[r2SCAN+U] monoclinic Rb3Ca2UO6 (C2/m): E_hull = 0.0 meV atom⁻¹, theoretical density = 5.38 g/cm³
[r2SCAN+U+rVV10] triclinic Na2LiMnBr6 (P1): E_hull = 70 meV atom⁻¹, theoretical density = 3.72 g/cm³